First-principles data

Formula; Symmetry; Case; Method; Result
PtNiS4; C2/m; -; PBEsol+DMFT; Sommerfeld constant 5.490 mJ/(mol K²)
SrMgZn2Ge2; P-3m1; -; r2SCAN; "ΔE_hull 43 meV atom⁻¹; E_coh per atom 2.75 eV atom⁻¹; total density of states (TDOS) at E_F 0.12 per eV per atom; band-structure Sommerfeld coefficient γ_band 1.68 mJ/(mol K²); mass density 5.17 g cm⁻³"
FePd4Pt3; Pmmn; -; r2SCAN; "ΔE_hull 24 meV atom⁻¹; E_coh per atom 4.90 eV atom⁻¹; total density of states (TDOS) at E_F 0.79 per eV per atom; band-structure Sommerfeld coefficient γ_band 14.88 mJ/(mol K²); mass density 14.94 g cm⁻³; spin-orbit-corrected formation energy per atom -0.134 eV atom⁻¹"
ScNiCuZn; F-43m; -; r2SCAN; "ΔE_hull 66 meV atom⁻¹; E_coh per atom 3.83 eV atom⁻¹; total density of states (TDOS) at E_F 0.54 per eV per atom; band-structure Sommerfeld coefficient γ_band 5.04 mJ/(mol K²); mass density 6.95 g cm⁻³"
HfGeSe; P4/nmm; -; PBEsol; absolute entropy at 298.15 K 98.76 J/(mol K)
DyMoO4Cl; C2/m; -; r2SCAN; "C_V,m at 50 K 34.3 J/(mol K); C_V,m at 100 K 77.0 J/(mol K); C_V,m at 200 K 118.3 J/(mol K); C_V,m at 298 K 137.2 J/(mol K); C_V,m at 600 K 161.0 J/(mol K); C_V,m at 1000 K 169.4 J/(mol K)"
LaIrSbO; P4/nmm; -; r2SCAN; "ΔE_hull 18 meV atom⁻¹; E_coh per atom 6.03 eV atom⁻¹; total density of states (TDOS) at E_F 0.31 per eV per atom; band-structure Sommerfeld coefficient γ_band 2.88 mJ/(mol K²); mass density 9.68 g cm⁻³; spin-orbit-corrected formation energy per atom -1.906 eV atom⁻¹"
NbV2O7; Pa-3; -; r2SCAN+U; "ΔE_hull 52 meV atom⁻¹; total density of states (TDOS) at E_F 0.30 per eV per atom; band-structure Sommerfeld coefficient γ_band 7.1 mJ/(mol K²); mass density 3.04 g cm⁻³"
NiAsSe; P213; -; r2SCAN; "vibrational entropy at 50 K 6.0 J/(mol K); vibrational entropy at 100 K 26.4 J/(mol K); vibrational entropy at 200 K 65.4 J/(mol K); vibrational entropy at 298 K 92.4 J/(mol K); vibrational entropy at 600 K 142.8 J/(mol K); vibrational entropy at 1000 K 180.6 J/(mol K)"
tetragonal Nb4N3; -; -1.5% uniaxial strain along [110]; PBEsol+DMFT; Sommerfeld constant 7.630 mJ/(mol K²)
B4As3P; P-43m; -; PBEsol; "linear CTE α_avg (300 K) 3.694 10⁻⁶/K; macroscopic Grüneisen parameter at room temperature 0.781; heat capacity at constant pressure (300 K) 132.72 J/(mol K); absolute entropy at 298.15 K 114.24 J/(mol K); birefringence n_∥ − n_⊥ relative to the optic axis 0.000"
Ti4Mn3Ga; P4/mmm; -; r2SCAN; "E_coh per atom 4.16 eV atom⁻¹; total density of states (TDOS) at E_F 0.49 per eV per atom; band-structure Sommerfeld coefficient γ_band 9.36 mJ/(mol K²); mass density 6.27 g cm⁻³"